First-principles data

* VMn5C3 in P2/m: r2SCAN ρ 6.27 g/cc, energy relative to competing phases 72 meV per atom, cohesive energy E_c 4.98 eV atom⁻¹, total DOS at the Fermi energy 0.49 per eV per atom